Simulation summary

With r²SCAN, we obtain for Rb$_{2}$K$_{3}$OsO$_{6}$ (space group C2/m, no. 12) a conduction-band effective mass of 6.40 mₑ.
Calculations on In2Al2As3Sb (space group Fmm2) with HSE03 yield a conduction-band effective mass of 0.08 mₑ.
With HISS, we obtain for C$_{13}$H$_{10}$N$_{4}$O$_{5}$ (space group C2, no. 5) (at 0.5 GPa) (remark: doubtful: the k-points may have missed a band edge, or a crossing of bands) a conduction-band effective mass of 3.50 mₑ.
With r2SCAN+rVV10, we obtain for PdPTe (space group Pbcn, no. 60) a conduction-band effective mass of 0.72 mₑ.
With r²SCAN, we obtain for Sr$_{3}$Ir$_{2}$H$_{12}$ (space group P$\bar{3}$m1, no. 164) a conduction-band effective mass of 0.90 mₑ.
With HSE06, we obtain for Rb$_{3}$YU$_{2}$Te$_{6}$ (space group C2/m, no. 12) a conduction-band effective mass of 0.44 mₑ.
With r²SCAN, we obtain for GdAuO$_{3}$ (space group Pbcm, no. 57) a conduction-band effective mass of 2.80 mₑ.
With r²SCAN, we obtain for Fr$_{2}$ZnH$_{4}$ (space group I4/mmm, no. 139) a conduction-band effective mass of 0.33 mₑ.
With r2SCAN+U+rVV10, we obtain for LiCoCl$_{3}$ (space group P2$_{1}$/m, no. 11) a conduction-band effective mass of 33.00 mₑ.
With r2SCAN+rVV10, we obtain for Cs$_{2}$HgGeTe$_{4}$ (space group I$\bar{4}$2m, no. 121) a conduction-band effective mass of 0.37 mₑ.
With MN15-L, we obtain for SiCl$_{4}$ (space group I$\bar{4}$3m, no. 217) (at 2 GPa) a conduction-band effective mass of 0.50 mₑ.
Calculations on a 2D sheet of CdPSe$_{2}$S (space group C2/m, no. 12) (thickness of 2 layers) with LDA+SOC yield a conduction-band effective mass of 0.17 mₑ.